## BiCu2F6 in C2/m, no. 12
r2SCAN results
site moments (Cu): 0.43 μB

## EuNH in Pnma, no. 62
r2SCAN results
site moments (Eu): 6.62 μB
site moments (N): -0.04 μB

## TaNbCo4 in F-43m, no. 216
r2SCAN results
site moments (Ta): 0.16 μB
site moments (Nb): 0.36 μB
site moments (Co): 1.56 μB

## CrMnFe2 in Immm, no. 71
r2SCAN results
site moments (Cr): -2.48 μB
site moments (Mn): 3.20 μB
site moments (Fe): 2.77 μB

## Eu2IrH5 in I4mm, no. 107
r2SCAN results
site moments (Eu): 6.75 μB
site moments (Ir): -0.04 μB

## Ag2MnPuO6 in P-1
r2SCAN+U results
site moments (Ag): -0.06 μB
site moments (Mn): 3.26 μB
site moments (Pu): 1.79 μB

## BaAg2RhCl8 in P-1, no. 2
r2SCAN+rVV10 results
site moments (Ag): 0.16 μB
site moments (Rh): 0.07 μB

## Li3Zn2PtO6 in C2/m, no. 12
r2SCAN results
site moments (Pt): 0.26 μB

## CuNiPtO4 in Imma, no. 74
r2SCAN+U results
site moments (Cu): -0.47 μB
site moments (Ni): 1.57 μB
site moments (Pt): -0.04 μB

## Rb2LiNiCl6 in P-3m1, no. 164
r2SCAN+U+rVV10 results
site moments (Ni): 1.35 μB
site moments (Cl): -0.05 μB

## Fe7Ir in P4/mmm
r2SCAN results
site moments (Ir): 0.73 μB

## Na2CeUS4 in P2/m, no. 10
r2SCAN results
site moments (Ce): 1.05 μB
site moments (U): 2.55 μB